DFT results

When WMoO6 (Imma) is calculated with PET-MAD-S 1.6 (machine-learned potential), the cell volume V (32 atoms) is 450.5 Å³. We ran MACE-MPA-0 (machine-learned potential) on CsO3Br (R3m) and found that its conventional cell volume (hexagonal axes) is 335.7 Å³, its number of atoms in the cell is 15 and its volume per atom is 22.38 Å³. When Cr2S3 (Pbcn, #60) is calculated with PBE, the unit cell volume (Z = 4) is 331.0 Å³. We ran r2SCAN+rVV10 on NaCuSbTe3 (P2_1/m, #11) and found that its volume of the unit cell (Z = 2) is 345.5 Å³. We ran LDA on AgInSSe (Cc, #9) and found that its unit cell volume is 400.9 Å³ and its number of atoms in the cell is 16. When CaTaSbO6 (F-43m, #216) is calculated with LDA+U, the unit cell volume is 471.6 Å³, the number of formula units Z is 4 and the volume per atom is 13.10 Å³. When Sc2TiN3 (P-3m1, #164) is calculated with r2SCAN, the unit-cell volume is 63.78 Å³ and the number of formula units Z is 1. We ran optB88-vdW on BaCuSF (P4/nmm) and found that its unit-cell volume (8 atoms) is 152.8 Å³ and its volume per atom is 19.10 Å³. When Ta2PtAl3 (P6_3/mmc, #194) is calculated with r2SCAN, the unit cell volume is 184.7 Å³ and the number of atoms in the cell is 12. We ran PBEsol on NaMgAs (P4/nmm, #129) and found that its unit cell volume is 136.5 Å³ and its number of formula units Z is 2. We ran PET-MAD-S 1.6 (machine-learned potential) on Hf3SiN (Cmcm, #63) and found that its volume of the unit cell is 315.4 Å³ and its number of atoms in the cell is 20. We ran HSE06 on ZrRh2 (P63/mmc) and found that its volume of the conventional unit cell (Z = 2) is 95.09 Å³ and its volume per atom is 15.85 Å³.